{"formula": "Sc6RhSe2", "sg": "P-62m, no. 189", "xc": "r2SCAN meta-GGA", "total spin moment [μB per formula unit]": 0.81}
{"formula": "Fe3Nb3SbTe3", "sg": "R3m, no. 160", "xc": "r²SCAN+rVV10", "net moment per formula unit [μB]": 0.00}
{"formula": "MgHf3Co8", "sg": "P3m1, no. 156", "xc": "r2SCAN meta-GGA", "magnetic moment [μB/formula unit]": 10.09}
{"formula": "Sc4GaTe2", "sg": "I4/mcm", "xc": "DFT (PBE)", "magnetic moment [μB/formula unit]": 2.34}
{"formula": "NbCrRu", "sg": "Amm2, no. 38", "xc": "r2SCAN meta-GGA", "magnetic moment per formula unit [μB]": 0.00}
{"formula": "YZrRe3Ir", "sg": "P63mc, no. 186", "xc": "r2SCAN meta-GGA", "total spin moment [μB/formula unit]": 0.00}
{"formula": "BaNi5Si3", "sg": "Cmcm", "xc": "r2SCAN meta-GGA", "total spin moment [μB per formula unit]": 0.00}
{"formula": "Cu8Cd3Sn4NbTe8Se8", "sg": "Cm, no. 8", "xc": "r²SCAN+rVV10", "magnetic moment per formula unit [μB]": 0.00}
{"formula": "Ti4Si2C3", "sg": "P-3m1, no. 164", "xc": "r2SCAN meta-GGA", "total spin moment per formula unit [μB]": 0.00}
{"formula": "Mn3Fe4V6O24", "sg": "P-1", "xc": "r²SCAN+U+rVV10", "net magnetic moment [μB per formula unit]": 0.00}
{"formula": "Sr2BiNbO6", "sg": "R3, no. 146", "xc": "r2SCAN meta-GGA", "total spin moment per formula unit [μB]": 0.00}
{"formula": "FeTl3", "sg": "P42/mnm", "xc": "optB88-vdW", "remark": "another spin order may be lower", "net moment per formula unit [μB]": 2.26}
{"formula": "LiZnSb", "sg": "F-43m", "xc": "HSE06 hybrid DFT", "net moment [μB/formula unit]": 0.00}
{"formula": "PdPt2Al6", "sg": "P-3m1, no. 164", "xc": "DFT (PBEsol)", "net magnetic moment [μB per formula unit]": 0.00}
{"formula": "BaFe31", "sg": "Fm-3m, no. 225", "xc": "r2SCAN meta-GGA", "magnetic moment per formula unit [μB]": 81.70}
{"formula": "RbMoIn2F6", "sg": "Fm-3m", "xc": "r2SCAN meta-GGA", "remark": "another spin order may be lower", "total spin moment per formula unit [μB]": 3.0}